Calculated properties

Within LDA, TiFe4In (space group F-43m) (remark: doubtful) is found to have a net spin moment of 0.91 μB per atom.
CaZn2Ge2 (space group I4/mmm) was studied in r2SCAN, where its net spin moment equals 0.00 μB per atom.
Within r2SCAN, Cu2ZnO4 (space group Pbcm) is found to have a net spin moment of 0.00 μB per atom.
Ca2PdAuN (space group P4/mmm) was studied in r2SCAN, where its net spin moment equals 0.00 μB per atom.
LiGa3SnP4 (space group P6_3mc) was studied in r²SCAN+rVV10, where its net spin moment equals 0.00 μB per atom.
PbTaSe2 (space group P-6m2) was studied in RPBE, where its net spin moment equals 0.00 μB per atom.
Within r²SCAN+U, EuCuW2O8 (space group P-1) is found to have a net spin moment of 0.50 μB per atom.
MnV2O4 (space group I41/a) was studied in r²SCAN+U, where its net spin moment equals 0.14 μB per atom. As measured, MnV2O4 (spinel, Fd-3m) has a saturation moment per atom of 0.293 μB.
SrRuTeO6 (space group P312) ((0001) plane strained biaxially by -1.5%) was studied in mTASK, where its net spin moment equals 0.22 μB per atom.
BaMn2Bi2 (space group I4/mmm) was studied in r2SCAN (remark: not the ground state), where its net spin moment equals 1.74 μB per atom.
Within rev-vdW-DF2, YGaTe3 (space group Cmc21) is found to have a net spin moment of 0.00 μB per atom.
K6CuSi2O8 (space group P-1) was studied in r²SCAN+U, where its net spin moment equals 0.00 μB per atom.